DFT results

ZnTe (F-43m), Ni substituting for Zn, 1 in 27
functional: DFT-r2SCAN
lattice parameter a: 6.104 Å
average distance from the dopant site to its 4 nearest neighbors: 2.556 Å
volume change per atom: -0.565 %

C12H4Br4O2 (P21/c), at 4 GPa
functional: r²SCAN+D3(BJ)
lattice parameter a: 4.434 Å
b lattice parameter: 10.33 Å
cell parameter along the c axis: 12.16 Å
ρ: 3.081 g/cm³
⟨dNN⟩: 1.327 Å
minimum first-shell coordination distance d_min of C: 1.077 Å